DFT results

Sc5In2N7 in C2/m, No. 12; SevenNet-0 (machine-learned potential); unit cell volume: 332.0 Å³; number of formula units Z: 2
Cd6S5Se in P31m, No. 157; r²SCAN; unit cell volume (12 atoms): 311.3 Å³
BSe in R-3m, No. 166; HSE06+D3; unit cell volume (hexagonal axes): 196.6 Å³; number of formula units Z: 6; volume per atom: 16.38 Å³
CoNi5Ge3 in Amm2, No. 38; MACE-MPA-0 (machine-learned potential); unit cell volume: 213.7 Å³; number of formula units Z: 2; volume per atom: 11.87 Å³